compound; symmetry; theory; logarithmic average phonon frequency ω_log in r2SCAN [meV]; λ_L (clean limit, r2SCAN) [nm]; ξ_0 (clean limit, r2SCAN) [nm]; relative spread of the superconducting gap Δ_k across the Fermi surface in r2SCAN [%]; r2SCAN-calculated λ × mean-squared phonon energy [meV²]
Zr3Ti2Ir3; P63/mcm; DFT (r2SCAN); 13.6; 98; 64; 44; 183
AuSb3; R-3m; DFT (r2SCAN); 8.0; 32; 134; 32; 92